DFT results

1. CsVPS5 [P-1, no. 2]: r2SCAN+rVV10 shifted to the HSE06 gap static refractive index n(0) 2.39, optical dielectric constant 5.70, n at 589 nm 2.36, optical birefringence (λ → ∞) 0.422, birefringence (λ = 589 nm) 0.153, direct absorption onset at α = 1 μm⁻¹ 1.59 eV